RbBrF [Fmmm]; DFT-PBEsol; unit cell volume (24 atoms) 628.8 Å³
SnGe2Si9 [Cm]; GFN1-xTB (tight binding); unit cell volume 552.6 Å³; number of formula units Z 2
LaCu3 [Cmcm]; r2SCAN+rVV10; unit cell volume 1103 Å³; number of formula units Z 16; volume per atom 17.24 Å³
ZrTa2 [Fd-3m]; hybrid DFT (HSE06); unit cell volume (24 atoms) 483.7 Å³
LaPt2Si2 [I4/mmm]; DFT (r2SCAN); unit cell volume 183.6 Å³; number of formula units Z 2
Mg3HfTi2Pd6 [Cmmm]; hybrid DFT (HSE06); unit cell volume 397.6 Å³; number of atoms in the cell 24
Rb2BaCd2Se3S [Cm]; DFT-PBEsol; unit cell volume (18 atoms) 583.3 Å³
BeCu2GeSe4 [I-4]; PET-OMat-S (machine-learned potential); unit cell volume 333.0 Å³; number of formula units Z 2; volume per atom 20.81 Å³
BiVSe4 [P2/m]; PBE+D3(BJ); unit cell volume (Z = 1) 138.8 Å³; volume per atom 23.13 Å³
Nb2Co7 [C2/m]; PET-OMat-S (machine-learned potential) (remark: doubtful); unit cell volume 218.1 Å³; number of atoms in the cell 18
RhAl3 [P6_3/mmc]; PET-OMAD-S (machine-learned potential); unit cell volume 121.1 Å³; number of atoms in the cell 8
Mg8Pd2Pt [Immm]; DFT (r2SCAN); unit cell volume 401.5 Å³; number of atoms in the cell 22; volume per atom 18.25 Å³
tiemannite (mercury selenide); DFT-PBEsol; unit cell volume (Z = 4) 232.1 Å³
Nb2MoO8 [Cmm2]; DFT-PBEsol; unit cell volume 304.9 Å³; number of formula units Z 2
Ca3WO6 [P21/c]; HSEsol; unit cell volume (20 atoms) 250.4 Å³
LaMg2Ge [P4/mmm]; DFT (r2SCAN); unit cell volume 99.24 Å³; number of atoms in the cell 4
Ba3Al2Si3 [Cmcm]; vdW-DF3-opt2; unit cell volume 868.5 Å³; number of formula units Z 4; volume per atom 27.14 Å³
HfWO4 [P2_1]; DFT (r2SCAN); unit cell volume (Z = 2) 129.9 Å³
YNi6Si6 [P-4b2]; DFT (r2SCAN); unit cell volume (Z = 4) 653.1 Å³
hexagonal diamond (carbon); DFT-PBE; unit cell volume 22.84 Å³; number of atoms in the cell 4; volume per atom 5.711 Å³
In6AlGaAs6P2 [I4/mmm]; PET-OMat-S (machine-learned potential); unit cell volume 706.9 Å³; number of atoms in the cell 32
RbScZnBr3Cl3 [P1]; DFT-PBEsol; unit cell volume 278.6 Å³; number of formula units Z 1
Cs4K2Ni2O7 [P-1]; r2SCAN+rVV10; unit cell volume (Z = 1) 308.6 Å³; volume per atom 20.57 Å³
Hf2NbCN2 [Imm2]; DFT (r2SCAN); unit cell volume 139.2 Å³; number of formula units Z 2; volume per atom 11.60 Å³
V4Ru3Rh [P4/mmm]; DFT (r2SCAN); unit cell volume (Z = 1) 108.5 Å³
ZnMn2Br6 [C2/c]; r2SCAN+U+rVV10; unit cell volume 998.3 Å³; number of formula units Z 4
Na2Si2H [C2/c]; DFT (r2SCAN); unit cell volume 759.6 Å³; number of formula units Z 8
LiYF4 (YLF) [I4_1/a]; DFT (r2SCAN); unit cell volume 285.4 Å³; number of atoms in the cell 24
Ag2Cu7O8 [Pmmm]; DFT (r2SCAN); unit cell volume (Z = 1) 194.3 Å³
CaHgI2 [R-3m]; DFT (LDA); unit cell volume (hexagonal axes) 433.3 Å³; number of atoms in the cell 12; volume per atom 36.11 Å³
V2AlC MAX phase [P63/mmc]; DFT (r2SCAN); unit cell volume 94.62 Å³; number of formula units Z 2
Cu2HgSiSSe3 [Cm]; DFT-PBEsol; unit cell volume 338.8 Å³; number of atoms in the cell 16